{"formula": "Sr2TaMoO6", "sg": "P2_1/c", "xc": "r2SCAN", "unit-cell volume [Å³]": 260.4, "number of formula units Z": 2}
{"formula": "Ni9Cu3Ga4", "sg": "Pm-3m", "xc": "r2SCAN", "unit cell volume (16 atoms) [Å³]": 180.2, "volume per atom [Å³]": 11.26}
{"formula": "spinel FeCr2S4", "sg": "Fd-3m", "xc": "BEEF-vdW", "unit cell volume (56 atoms) [Å³]": 1000}
{"formula": "Sr2IrCd", "sg": "Cm", "xc": "HSE06", "volume of the conventional unit cell [Å³]": 287.0, "number of atoms in the cell": 8}
{"formula": "IrCuIn4", "sg": "P4/mmm", "xc": "HSE06", "unit cell volume (6 atoms) [Å³]": 127.2, "volume per atom [Å³]": 21.20}
{"formula": "Sc4PO4Cl", "sg": "C2/m", "xc": "LDA", "unit cell volume [Å³]": 308.7, "number of atoms in the cell": 20}
{"formula": "Y4Bi3Te", "sg": "I4/mmm", "xc": "r2SCAN+rVV10", "volume of the unit cell (16 atoms) [Å³]": 489.4}
{"formula": "B2 ScAg", "sg": "Pm-3m", "xc": "PBEsol", "cell volume V [Å³]": 38.73, "number of atoms in the cell": 2}
{"formula": "K6NiBi3Sb2", "sg": "Pmmn", "xc": "PBE", "unit cell volume [Å³]": 963.4, "number of formula units Z": 2}
{"formula": "GeC", "sg": "R3m", "xc": "PBEsol", "volume of the unit cell (hexagonal axes) [Å³]": 1996, "number of atoms in the cell": 168}
{"formula": "Li2AgSb", "sg": "Fm-3m", "xc": "LDA", "volume of the unit cell (Z = 4) [Å³]": 258.4}
{"formula": "L12 VRh3", "xc": "PBEsol", "unit-cell volume [Å³]": 52.95, "number of atoms in the cell": 4, "volume per atom [Å³]": 13.24}
{"formula": "In4AsBi3", "sg": "Pmm2", "xc": "HSE06", "unit cell volume [Å³]": 285.2, "number of atoms in the cell": 8}
{"formula": "TaNbPd", "sg": "P4/nmm", "xc": "SevenNet-l3i5 (machine-learned potential)", "unit-cell volume [Å³]": 104.4, "number of formula units Z": 2}
{"formula": "ZrCuGe", "sg": "P-62m", "xc": "MACE-MPA-0 (machine-learned potential)", "volume of the conventional unit cell (9 atoms) [Å³]": 147.3}
{"formula": "Cu3OF5", "sg": "P-1", "xc": "r2SCAN", "unit cell volume (Z = 2) [Å³]": 194.9}